First-principles data

PET-MAD-S 1.6 (machine-learned potential) gives monoclinic AuAgCs₄PAs (No. 8) a unit-cell volume of 573.2 Å³ and a number of formula units Z of 2.

r2SCAN+rVV10 predicts that orthorhombic titanium(III) oxide (No. 71) has a unit-cell volume (Z = 2) of 104.2 Å³.

GGA-PBEsol predicts that monoclinic Zn₄Mg₂Se₂S₃Te (No. 8) has a unit-cell volume (24 atoms) of 546.9 Å³.

GGA-PBEsol predicts that hexagonal In₃CuZr₅ (No. 189) has a unit-cell volume of 373.7 Å³ and a number of formula units Z of 2.

SevenNet-l3i5 (machine-learned potential) predicts that rhombohedral Cu₃NaO₂ (No. 166) has a unit-cell volume (hexagonal axes, Z = 3) of 269.8 Å³.

r²SCAN gives hexagonal GaZr₄SiC₂ (No. 187) a unit-cell volume (8 atoms) of 132.9 Å³.

GGA-PBE gives LaZn5 (P6/mmm) a unit-cell volume (6 atoms) of 110.6 Å³.

GGA-PBEsol gives orthorhombic ScZrBC₂ (No. 63) a unit-cell volume of 231.9 Å³ and a number of atoms in the cell of 20.

GGA-PBE predicts that hexagonal Co₃PrB₂ (No. 191) has a unit-cell volume of 68.64 Å³ and a number of formula units Z of 1.

r2SCAN+rVV10 predicts that trigonal Mo₄S₂Se₃Te₃ (No. 156) has a unit-cell volume of 260.1 Å³ and a number of atoms in the cell of 12.

optB88-vdW gives HfSSe (P3m1) a unit-cell volume (12 atoms) of 283.0 Å³.

r²SCAN gives tetragonal Pt₉CrMg₂ (No. 123) a unit-cell volume (Z = 1) of 180.5 Å³.

GGA-PBEsol gives orthorhombic Zr₂ScGe (No. 63) a unit-cell volume of 331.2 Å³ and a number of formula units Z of 4.

r²SCAN gives tetragonal Ni₂Sr₃O₅Cl₂ (No. 139) a unit-cell volume (24 atoms) of 359.8 Å³ and a volume per atom of 14.99 Å³.

GGA-PBE gives tetragonal thallium oxyfluoride (No. 129) a unit-cell volume of 89.34 Å³, a number of formula units Z of 2 and a volume per atom of 14.89 Å³.

GGA-PBEsol gives beta-lead dioxide (No. 136) a unit-cell volume (Z = 2) of 85.29 Å³.